formula; system; functional; remark; (11-20) out-of-plane strain [%]
gallium nitride (GaN); -1.6% equibiaxial strain in (11-20); DFT-PBEsol; doubtful; 1.115